First-principles data

Crystal, Space group, Method, Result
CaRu2Si2, I4/mmm, DFT (r2SCAN), calcium electric field gradient (Vzz) -3.70 ×10²¹ V/m²; EFG asymmetry parameter η at the Ca site 0.00; Ca quadrupolar coupling constant CQ (absolute value) 3.65 MHz; highest NQR transition frequency for Ca 0.782 MHz; ruthenium electric field gradient (Vzz) 9.64 ×10²¹ V/m²; EFG asymmetry parameter η at the Ru site 0.00
CaSc2Ga6, "P6/mmm, #191", DFT (r2SCAN), calcium electric field gradient (Vzz) 0.03 ×10²¹ V/m²; scandium electric field gradient (Vzz) -0.76 ×10²¹ V/m²; EFG asymmetry parameter η at the Sc site 0.00; Sc quadrupolar coupling constant CQ (absolute value) 4.04 MHz; highest NQR transition frequency for Sc 0.866 MHz; gallium electric field gradient (Vzz) 4.71 ×10²¹ V/m²